First-principles data

## W₂AlNaO₈ (P3̄m1, no. 164)
DFT-HSE06 results
cell volume V: 171.4 Å³
number of formula units Z: 1

## TiV2TaC4 (R3m)
DFT-HSE06 results
conventional cell volume (hexagonal axes, 24 atoms): 230.3 Å³

## Ti₂PbBaO₆ (Amm2, no. 38)
MACE-MPA-0+D3(BJ) (machine-learned potential) results
unit-cell volume: 257.9 Å³
number of formula units Z: 2

## CrSO4 (C2/c)
DFT-PBE results
unit cell volume: 321.6 Å³
number of formula units Z: 4

## NiCu₂GeSe₄ (C2, no. 5)
DFT-r2SCAN results
cell volume (Z = 4): 673.3 Å³
volume per atom: 21.04 Å³

## Cr₅Mo₃ (P4/mmm, no. 123)
mBEEF results
cell volume (8 atoms): 102.0 Å³

## Bi2Sb2S3Te3 (Cm)
PBE+D3(BJ) results
cell volume V (20 atoms): 579.4 Å³
volume per atom: 28.97 Å³

## K2Hg3Pb2S8 (C2)
DFT-PBEsol results
unit cell volume (Z = 2): 850.6 Å³

## CuSnO2 (P4mm)
DFT (LDA) results
volume of the conventional unit cell (Z = 1): 58.81 Å³

## Ni₈MoV (P4/m, no. 83)
DFT-r2SCAN results
unit cell volume (10 atoms): 110.6 Å³
volume per atom: 11.06 Å³

## W₄LuY₃N₁₂ (C2, no. 5)
SevenNet-l3i5 (machine-learned potential) results
volume of the unit cell (Z = 2): 628.7 Å³
volume per atom: 15.72 Å³

## body-centered cubic V
DFT-PBEsol results
unit cell volume (2 atoms): 25.92 Å³

## MoSe₃ (Pm3̄m, no. 221)
PET-OMAD-S (machine-learned potential) results
unit-cell volume: 116.2 Å³
number of formula units Z: 1
volume per atom: 29.05 Å³

## WPCl (P6̄m2, no. 187)
DFT (LDA) results
cell volume V: 98.41 Å³
number of formula units Z: 2

## Fe₃GaBa₂O₈ (P3, no. 143)
DFT-HSE06 results
remark: not the ground state
unit cell volume (Z = 1): 230.4 Å³

## zinc-blende MgTe
PET-OMAD-S (machine-learned potential) results
conventional cell volume (Z = 4): 266.8 Å³

## TiZrO4 (Cmmm)
SevenNet-l3i5 (machine-learned potential) results
unit-cell volume: 144.2 Å³
number of formula units Z: 2

## YO₂ (Amm2, no. 38)
DFT-PBEsol results
volume of the unit cell: 149.7 Å³
number of formula units Z: 4

## Sn₅CdSe₆ (Cmm2, no. 35)
DFT (LDA) results
unit cell volume: 618.4 Å³
number of atoms in the cell: 24

## NaTl-type ZnLi
DFT-PBE results
unit cell volume: 235.6 Å³
number of atoms in the cell: 16
volume per atom: 14.73 Å³

## Ti₃PbO₈ (P4̄2₁m, no. 113)
r²SCAN+rVV10 results
unit cell volume: 268.3 Å³
number of formula units Z: 2
volume per atom: 11.18 Å³

## ordered Hf₀.₅Zr₀.₅O₂ (Pmmn, no. 59)
PET-OMat-S (machine-learned potential) results
unit cell volume (12 atoms): 136.8 Å³

## ZnMg₅S₂Se₂Te₂ (P1, no. 1)
DFT-HSE06 results
cell volume V (12 atoms): 319.6 Å³

## NaLi3Be2S4 (Cm)
DFT-PBEsol results
unit-cell volume (20 atoms): 308.6 Å³